compound & symmetry & method & remark & result \\
\hline
orthorhombic Ca$_2$Y$_3$Bi$_4$Hf$_3$O$_8$ & Amm2 & DFT (PBEsol) & - & unit cell volume 734.0 Å³; number of atoms in the cell 40 \\
tetragonal Dy$_2$O$_2$IBr & P4mm & rev-vdW-DF2 & - & unit cell volume (6 atoms) 131.0 Å³; volume per atom 21.84 Å³ \\
tetragonal Cu$_2$MgGeTe$_4$ & I-4 & DFT (r2SCAN) & - & unit cell volume (Z = 2) 455.5 Å³ \\
cubic Cr$_3$Al & Pm-3n & MACE-MPA-0 (machine-learned potential) & - & unit cell volume 98.68 Å³; number of atoms in the cell 8 \\
BaTe2 & I4/mcm & rev-vdW-DF2 & - & unit cell volume (Z = 4) 459.7 Å³ \\
monoclinic C$_5$H$_7$AgO$_2$ & P2$_1$/c & r2SCAN+rVV10 & - & unit cell volume (Z = 4) 521.4 Å³ \\
tetragonal K$_2$CuAuC$_4$ & P4/mmm & DFT (r2SCAN) & - & unit cell volume 183.1 Å³; number of formula units Z 1 \\
monoclinic CoNi$_2$Se$_4$ & C2/m & DFT (r2SCAN) & - & unit cell volume 228.1 Å³; number of formula units Z 2 \\
monoclinic CuAl$_2$Sn$_2$As$_5$ & C2 & DFT (r2SCAN) & - & unit cell volume 487.8 Å³; number of formula units Z 2 \\
hexagonal Au$_2$In & P6$_3$/mmc & MACE-MPA-0 (machine-learned potential) & - & unit cell volume (Z = 2) 118.8 Å³ \\
hexagonal Al$_2$B$_2$N$_2$AsP & P-6m2 & MACE-MPA-0+D3(BJ) (machine-learned potential) & doubtful: it relaxed to a cell whose proportions differ from the given one's by over 8% & unit cell volume (Z = 1) 107.4 Å³ \\
Fe2PtNi5 & P4/mmm & DFT (PBEsol) & - & unit cell volume 90.27 Å³; number of formula units Z 1 \\
rhombohedral In$_3$Ga$_2$Al$_2$P$_7$ & R3m & DFT (PBEsol) & - & unit cell volume (hexagonal axes) 940.5 Å³; number of atoms in the cell 42 \\
Ba2GdRuO5N & I4mm & DFT (r2SCAN) & - & unit cell volume (20 atoms) 302.2 Å³ \\
monoclinic Na$_2$Cd$_3$Si$_3$O$_{10}$ & C2/c & DFT (r2SCAN) & - & unit cell volume 925.2 Å³; number of formula units Z 4 \\
triclinic Mn$_{12}$O$_7$F$_{17}$ & P1 & r2SCAN+U & - & unit cell volume 417.2 Å³; number of formula units Z 1 \\
hexagonal LaCuSi & P6$_3$/mmc & DFT (r2SCAN) & - & unit cell volume 129.1 Å³; number of atoms in the cell 6; volume per atom 21.52 Å³ \\
cubic FrSm$_{63}$ & Fm-3m & DFT (r2SCAN) & - & unit cell volume 8776 Å³; number of formula units Z 4 \\
tetragonal RbLiS & P4/nmm & DFT (r2SCAN) & - & unit cell volume (Z = 2) 142.3 Å³; volume per atom 23.71 Å³ \\
Lu3CuSnSe7 & P6_3 & DFT (PBEsol) & - & unit cell volume (24 atoms) 542.5 Å³; volume per atom 22.60 Å³ \\
rhombohedral CuHg$_3$Co$_4$S$_8$ & R-3m & PET-OMat-S (machine-learned potential) & - & unit cell volume (hexagonal axes) 867.0 Å³; number of atoms in the cell 48 \\
TiCuAl2 & R-3m & DFT (r2SCAN) & - & unit cell volume (hexagonal axes, 24 atoms) 362.3 Å³; volume per atom 15.10 Å³ \\
monoclinic Ru$_2$Rh$_3$Pt$_2$ & C2/m & PET-OMAD-S (machine-learned potential) & - & unit cell volume 193.8 Å³; number of formula units Z 2 \\
MoIrSi & Pnma & DFT (r2SCAN) & - & unit cell volume (12 atoms) 170.0 Å³ \\
Mg2NiO3 & P-3m1 & hybrid DFT (HSE06) & - & unit cell volume (Z = 1) 55.24 Å³ \\
monoclinic Ag$_3$SnSb & P2$_1$/m & DFT (r2SCAN) & - & unit cell volume 215.4 Å³; number of formula units Z 2; volume per atom 21.54 Å³ \\
monoclinic AsSeCl & C2/m & PBEsol+D3 & - & unit cell volume (12 atoms) 284.5 Å³ \\
tetragonal Mg$_6$ZnO$_7$ & I4/mmm & SevenNet-0 (machine-learned potential) & - & unit cell volume 272.2 Å³; number of atoms in the cell 28 \\
La2Pt2SiGe3 & Amm2 & DFT (PBEsol) & - & unit cell volume 325.0 Å³; number of atoms in the cell 16 \\
Sc2TiAgN & P4/mmm & DFT (r2SCAN) & - & unit cell volume (Z = 1) 81.00 Å³; volume per atom 16.20 Å³ \\
monoclinic LaAlSiO$_5$ & C2/c & LAK & - & unit cell volume (Z = 4) 372.9 Å³ \\
monoclinic BiCr$_8$TiSn$_7$As$_7$O$_{48}$ & C2 & r2SCAN+U & - & unit cell volume (144 atoms) 1508 Å³ \\